{"compound": "tetragonal NiPdCuGa", "space_group": "I-4m2, No. 119", "method": "DFT (r2SCAN)", "free-carrier plasma energy without interband screening [eV]": 6.63, "lowest principal unscreened plasma frequency [eV]": 5.64, "lowest plasmon energy [eV]": 12.72, "plasmonic figure of merit −ε′/ε″ at 633 nm": 0.41, "solar absorptance of an opaque sample [%]": 36, "visible light transmittance of a 10 nm film [%]": 29}
{"compound": "filled skutterudite NdOs4As12", "method": "DFT (r2SCAN)", "free-carrier plasma energy without interband screening [eV]": 2.04, "lowest plasmon energy [eV]": 19.38, "solar absorptance of an opaque sample [%]": 56, "visible light transmittance of a 10 nm film [%]": 27, "absorptive part ε2 of the interband dielectric function averaged from 800 to 2500 nm": 6.0}
{"compound": "tetragonal TiCu2Si2", "space_group": "I4/mmm, No. 139", "method": "DFT (r2SCAN)", "free-carrier plasma energy without interband screening [eV]": 2.59, "lowest principal unscreened plasma frequency [eV]": 2.39, "lowest plasmon energy [eV]": 18.72, "solar absorptance of an opaque sample [%]": 44, "visible light transmittance of a 10 nm film [%]": 22, "width of the energy range where the principal components of Re ε differ in sign [eV]": 0.00}
{"compound": "BaSnSe2F", "space_group": "P4/nmm", "method": "r²SCAN+rVV10", "free-carrier plasma energy without interband screening [eV]": 2.75, "lowest principal unscreened plasma frequency [eV]": 0.07, "lowest plasmon energy [eV]": 1.05, "onset of interband transitions [eV]": 0.69, "above-plasmon transparency window width [eV]": 0.00, "solar absorptance of an opaque sample [%]": 67}
{"compound": "tetragonal CaPd4Ga2", "space_group": "P4_2/mnm, No. 136", "method": "DFT (r2SCAN)", "free-carrier plasma energy without interband screening [eV]": 4.69, "lowest principal unscreened plasma frequency [eV]": 4.22, "lowest plasmon energy [eV]": 12.70, "plasmonic figure of merit −ε′/ε″ at 633 nm": 0.46, "solar absorptance of an opaque sample [%]": 35, "visible light transmittance of a 10 nm film [%]": 28}
{"compound": "Mg2NiRhSb2", "space_group": "Ibam", "method": "DFT (r2SCAN)", "free-carrier plasma energy without interband screening [eV]": 3.52, "lowest principal unscreened plasma frequency [eV]": 3.05, "lowest plasmon energy [eV]": 16.08, "solar absorptance of an opaque sample [%]": 53, "visible light transmittance of a 10 nm film [%]": 48, "width of the energy range where the principal components of Re ε differ in sign [eV]": 0.00}
{"compound": "tetragonal Ta5Si3", "method": "DFT (r2SCAN)", "free-carrier plasma energy without interband screening [eV]": 2.61, "lowest principal unscreened plasma frequency [eV]": 2.46, "lowest plasmon energy [eV]": 21.44, "solar absorptance of an opaque sample [%]": 44, "visible light transmittance of a 10 nm film [%]": 20, "width of the energy range where the principal components of Re ε differ in sign [eV]": 0.00}
{"compound": "rhombohedral Y4RhPd2", "space_group": "R-3m, No. 166", "method": "DFT (r2SCAN)", "free-carrier plasma energy without interband screening [eV]": 3.83, "lowest principal unscreened plasma frequency [eV]": 3.60, "lowest plasmon energy [eV]": 11.33, "plasmonic figure of merit −ε′/ε″ at 633 nm": 0.33, "solar absorptance of an opaque sample [%]": 43, "visible light transmittance of a 10 nm film [%]": 41}
{"compound": "tetragonal CaPd12Bi3", "space_group": "P4/mmm, No. 123", "method": "DFT (r2SCAN)", "free-carrier plasma energy without interband screening [eV]": 2.47, "lowest principal unscreened plasma frequency [eV]": 1.77, "plasmonic figure of merit −ε′/ε″ at 633 nm": 0.09, "solar absorptance of an opaque sample [%]": 38, "visible light transmittance of a 10 nm film [%]": 15, "width of the energy range where the principal components of Re ε differ in sign [eV]": 0.00}
{"compound": "NdNi4Si", "space_group": "Cmmm", "method": "DFT (r2SCAN)", "free-carrier plasma energy without interband screening [eV]": 4.24, "lowest principal unscreened plasma frequency [eV]": 3.66, "lowest plasmon energy [eV]": 15.96, "plasmonic figure of merit −ε′/ε″ at 633 nm": 0.46, "solar absorptance of an opaque sample [%]": 35, "visible light transmittance of a 10 nm film [%]": 27}
{"compound": "Ca2Rh4Ge3Sb", "space_group": "P-4m2", "method": "DFT (r2SCAN)", "free-carrier plasma energy without interband screening [eV]": 3.65, "lowest principal unscreened plasma frequency [eV]": 2.61, "lowest plasmon energy [eV]": 14.90, "plasmonic figure of merit −ε′/ε″ at 633 nm": 0.68, "solar absorptance of an opaque sample [%]": 40, "visible light transmittance of a 10 nm film [%]": 38}
{"compound": "tetragonal NiRhZn2", "space_group": "P4/mmm, No. 123", "method": "DFT (r2SCAN)", "free-carrier plasma energy without interband screening [eV]": 5.31, "lowest principal unscreened plasma frequency [eV]": 5.20, "lowest plasmon energy [eV]": 13.49, "plasmonic figure of merit −ε′/ε″ at 633 nm": 0.21, "solar absorptance of an opaque sample [%]": 39, "visible light transmittance of a 10 nm film [%]": 25}